Computed values

compound & symmetry & case & theory & remark & result \\
\hline
GaSb(110) covered by Ta$_{2}$N(11$\bar{2}$$\bar{1}$) & - & - & r2SCAN+rVV10 with HSE06 band edges & this method failed a lab check: a barrier's change between two metals on one substrate & electron injection barrier 0.464 eV; hole injection barrier 0.150 eV \\
ZnGaAlTe2Se2 & P1 & holes & r2SCAN with spin–orbit coupling & - & largest ratio of power factor to scattering time at 300 K 7.6 ×10¹⁰ W/(m K² s); largest ratio of power factor to scattering time at 600 K 24 ×10¹⁰ W/(m K² s); largest ratio of power factor to scattering time at 900 K 40 ×10¹⁰ W/(m K² s) \\